B4P3N in Imm2
functional: rVV10
remark: doubtful: the cell and its end members may not have kept one structure
excess enthalpy over a mechanical mixture of Fmm2 BN and Fmm2 BP: 175.4 meV/atom